Computed values

## In3GaS4 [R3m]
r2SCAN+D3(BJ) results
density: 4.480 g/cm³
mean distance to the nearest neighbour: 2.476 Å
lattice constant a: 3.793 Å
lattice constant c: 48.41 Å
mean distance from the S site to its 3 nearest neighbours: 2.476 Å

## non-crystalline Hf–Ti–Al–O (21.9 at.% Hf, 7.2 at.% Ti, 5.1 at.% Al and 65.8 at.% O)
r2SCAN+rVV10 results
remark: a learned potential made the glass
density: 7.560 g/cm³
Young's modulus: 146.888 GPa
mean coordination of the cations: 5.913
mean bond length: 2.035 Å
formation energy: -3.567 eV/atom